DFT results

Ti2Te3 in No. 148, (10-10) in-plane biaxial strain of -1.5% / PBEsol+DMFT / γ 12.745 mJ/(mol K²)
27R-SiC / r2SCAN, harmonic, at constant volume / harmonic heat capacity at 298 K by r2SCAN 26.4 J/(mol K); vs experiment: SiC (phase not stated): heat capacity 28.4 J/(mol K) (298 K)
RhNi3Cu4 in No. 139, at p = 10 GPa / PBEsol+DMFT / γ 64.400 mJ/(mol K²)
CaMgCo2Ge2 in No. 164 / r2SCAN / ΔE_hull 81 meV atom⁻¹ / cohesive energy of the solid 3.81 eV atom⁻¹ / electronic density of states at the Fermi level N(EF) 0.47 per eV per atom / bare Sommerfeld coefficient 6.72 mJ/(mol K²) / density ρ 5.29 g/cc
Sc2Mn3Ga in No. 166, at p = 5 GPa / PBEsol+DMFT / γ 19.170 mJ/(mol K²)
CaBiO2Cl in No. 11 / r2SCAN / molar heat capacity at constant volume at 50 K 29.5 J/(mol K) / molar heat capacity at constant volume at 100 K 60.5 J/(mol K) / molar heat capacity at constant volume at 200 K 93.5 J/(mol K) / molar heat capacity at constant volume at 298 K 107.5 J/(mol K) / molar heat capacity at constant volume at 600 K 119.5 J/(mol K) / molar heat capacity at constant volume at 1000 K 123.0 J/(mol K)
IrCo in No. 62, (100) facet, film 9.1 angstroms in thickness / PBEsol+DMFT / γ 17.078 mJ/(mol K²)
AgPd(SO4)2 in No. 12 / r2SCAN / lattice vibrational entropy at 50 K 30 J/(mol K) / lattice vibrational entropy at 100 K 82 J/(mol K) / lattice vibrational entropy at 200 K 172 J/(mol K) / lattice vibrational entropy at 298 K 245 J/(mol K) / lattice vibrational entropy at 600 K 408 J/(mol K) / lattice vibrational entropy at 1000 K 548 J/(mol K)
Sc4Ir7Ga6 in Im-3m / r2SCAN / ΔE_hull 13 meV atom⁻¹ / cohesive energy of the solid 5.71 eV atom⁻¹ / electronic density of states at the Fermi level N(EF) 0.36 per eV per atom / bare Sommerfeld coefficient 14.4 mJ/(mol K²) / density ρ 11.92 g/cc / formation energy with SOC -0.817 eV atom⁻¹
amorphous Ta0.54Si0.25Zr0.21Ox / r2SCAN+rVV10 (remark: a learned potential made the glass) / phonon entropy Sph (T = 300 K) 2.25 k_B per atom / zero-point energy per atom 78.7 meV atom⁻¹
MoSTe in No. 187 / PBEsol+DMFT / γ 1.650 mJ/(mol K²)
CaScPt in No. 129 / r2SCAN / ΔE_hull 15 meV atom⁻¹ / cohesive energy of the solid 4.86 eV atom⁻¹ / electronic density of states at the Fermi level N(EF) 1.05 per eV per atom / bare Sommerfeld coefficient 7.44 mJ/(mol K²) / density ρ 6.30 g/cc / formation energy with SOC -0.922 eV atom⁻¹